* hexagonal Ta₂WN₃ (P6̄m2, no. 187): r²SCAN volume 11 Å³ per atom
* MnTiI4 (P2/m): r²SCAN+U+rVV10 formation energy -0.9 eV per atom
* CoCrO(PO4) (Imma): r²SCAN+U density 4.22 g/cm³, energy above competing phases 29 meV/atom
* TaRuN (P4/nmm): PBEsol lowest optical phonon at the zone centre (negative if imaginary) 73.23 cm⁻¹